DFT results

## RhHfTe4 (P2/m)
r²SCAN+rVV10 results
electrons per atom (filled shells, Rh 4d): 8.3
band centre from the Fermi level (filled shells, Rh 4d): -2.69 eV
electrons per atom (filled shells, Hf 5d): 2.9
electrons per atom (filled shells, Te 5s): 1.8
band centre from the Fermi level (filled shells, Te 5s): -11.26 eV
electrons per atom (filled shells, Te 5p): 4.2

## Mg3Fe3O8 (R-3m)
r²SCAN+U results
electrons per atom (filled shells, Fe 3d): 5.7
band centre from the Fermi level (filled shells, Fe 3d): -5.56 eV
electrons per atom (filled shells, O 2p): 5.3
band centre from the Fermi level (filled shells, O 2p): -2.64 eV

## HfFe4In (F-43m)
DFT (r2SCAN) results
electrons per atom (filled shells, In 5p): 2.7
band centre from the Fermi level (filled shells, In 5p): -3.45 eV

## K3Yb(SO4)3 (Cc)
DFT (r2SCAN) results
electrons per atom (filled shells, S 3p): 1.2
band centre from the valence band top (filled shells, S 3p): -5.99 eV
electrons per atom (filled shells, O 2p): 4.9
band centre from the valence band top (filled shells, O 2p): -2.68 eV

## Nd2Mo4O15 (P-1)
DFT (r2SCAN) results
electrons per atom (filled shells, Nd 5d): 1.1
band centre from the valence band top (filled shells, Nd 5d): -2.74 eV
electrons per atom (filled shells, Mo 4d): 3.4
band centre from the valence band top (filled shells, Mo 4d): -3.59 eV
electrons per atom (filled shells, O 2p): 4.7
band centre from the valence band top (filled shells, O 2p): -1.89 eV

## Tm2Co7B3 (P6/mmm)
DFT (r2SCAN) results
electrons per atom (filled shells, Tm 5d): 2.3
band centre from the Fermi level (filled shells, Tm 5d): -2.97 eV
electrons per atom (filled shells, Co 3d): 7.8
band centre from the Fermi level (filled shells, Co 3d): -2.46 eV
electrons per atom (filled shells, B 2p): 2.7
band centre from the Fermi level (filled shells, B 2p): -4.16 eV

## Tl2InVF6 (P-1)
r²SCAN+U results
electrons per atom (filled shells, In 5p): 0.5
band centre from the valence band top (filled shells, In 5p): -5.29 eV
electrons per atom (filled shells, V 3d): 3.0
band centre from the valence band top (filled shells, V 3d): -2.28 eV
electrons per atom (filled shells, F 2p): 5.6
band centre from the valence band top (filled shells, F 2p): -4.76 eV

## Ca2V3O8 (C2/m)
r²SCAN+U results
electrons per atom (filled shells, V 3d): 2.9
band centre from the valence band top (filled shells, V 3d): -3.58 eV
electrons per atom (filled shells, O 2p): 5.0
band centre from the valence band top (filled shells, O 2p): -3.68 eV

## Ac(NO3)2Br (C2/c)
DFT (r2SCAN) results
electrons per atom (filled shells, Br 4p): 5.4
band centre from the valence band top (filled shells, Br 4p): -0.43 eV
electrons per atom (filled shells, O 2p): 4.4
band centre from the valence band top (filled shells, O 2p): -3.73 eV

## LaIn2Sn2 (Cmcm)
DFT (r2SCAN) results
electrons per atom (filled shells, In 5p): 1.8
band centre from the Fermi level (filled shells, In 5p): -3.52 eV
electrons per atom (filled shells, Sn 5s): 1.5
band centre from the Fermi level (filled shells, Sn 5s): -6.88 eV
electrons per atom (filled shells, Sn 5p): 2.4
band centre from the Fermi level (filled shells, Sn 5p): -2.33 eV

## Ba3AgSn (P21/m)
DFT (r2SCAN) results
electrons per atom (filled shells, Ba 5p): 6.0
band centre from the Fermi level (filled shells, Ba 5p): -14.54 eV
electrons per atom (filled shells, Ag 4d): 9.9
band centre from the Fermi level (filled shells, Ag 4d): -5.07 eV
electrons per atom (filled shells, Sn 5s): 1.7
band centre from the Fermi level (filled shells, Sn 5s): -6.69 eV

## Cs2GeTe2S (C2/m)
r²SCAN+rVV10 results
electrons per atom (filled shells, Cs 5p): 6.0
band centre from the valence band top (filled shells, Cs 5p): -8.17 eV
electrons per atom (filled shells, Ge 4s): 1.3
band centre from the valence band top (filled shells, Ge 4s): -9.27 eV
electrons per atom (filled shells, Ge 4p): 2.3
electrons per atom (filled shells, Te 5s): 1.8

## Sc2Ni3Pt3 (Pmmm)
DFT (r2SCAN) results
electrons per atom (filled shells, Sc 3d): 2.0
band centre from the Fermi level (filled shells, Sc 3d): -2.89 eV
electrons per atom (filled shells, Ni 3d): 8.8
band centre from the Fermi level (filled shells, Ni 3d): -1.69 eV
electrons per atom (filled shells, Pt 5d): 9.0
band centre from the Fermi level (filled shells, Pt 5d): -3.63 eV

## Y2NiRh2Si3 (Amm2)
DFT (r2SCAN) results
electrons per atom (filled shells, Y 4d): 2.1
band centre from the Fermi level (filled shells, Y 4d): -2.63 eV
electrons per atom (filled shells, Ni 3d): 8.9
band centre from the Fermi level (filled shells, Ni 3d): -2.00 eV
electrons per atom (filled shells, Rh 4d): 8.4
band centre from the Fermi level (filled shells, Rh 4d): -3.31 eV

## SrPd4SbP2 (P4/mmm)
DFT (r2SCAN) results
electrons per atom (filled shells, P 3p): 3.8
band centre from the Fermi level (filled shells, P 3p): -4.27 eV

## LuRuGa2 (P21/m)
DFT (r2SCAN) results
electrons per atom (filled shells, Ga 4s): 1.0
band centre from the Fermi level (filled shells, Ga 4s): -6.92 eV
electrons per atom (filled shells, Ga 4p): 2.2
band centre from the Fermi level (filled shells, Ga 4p): -3.16 eV